First-principles data

NaAlSiSe4 (I-4) by PBEsol => unit cell volume (14 atoms) 357.4 Å³